{"compound": "tetragonal ordered PbS0.25Se0.75", "space_group": "P4/mmm", "method": "r2SCAN+rVV10", "unit cell volume (8 atoms) [Å³]": 227.1}
{"compound": "monoclinic LaPO4", "method": "r2SCAN+rVV10", "unit cell volume (24 atoms) [Å³]": 304.8}